Computed values

Formula & Symmetry & System & Theory & Result \\
\hline
Mo5Ge3 & I4/mcm & - & PBEsol+DMFT & largest paramagnetic-state d-shell local moment at long times 0.102 μB; largest instantaneous d-shell magnetic moment 1.768 μB; quasiparticle mass renormalisation 1.126 \\
MnPd4Pt & C2/m, No. 12 & under biaxial strain of +3% in the (001) plane & PBEsol+DMFT & largest paramagnetic-state d-shell local moment at long times 4.112 μB; largest instantaneous d-shell magnetic moment 4.187 μB \\